DFT results

At the r²SCAN + spin-orbit coupling level, hole carriers in SrNbVO6 [P3] shows a max. power factor/τ (T = 300 K) of 28 ×10¹⁰ W/(m K² s), a max. power factor/τ (T = 600 K) of 30 ×10¹⁰ W/(m K² s) and a max. power factor/τ (T = 900 K) of 28 ×10¹⁰ W/(m K² s).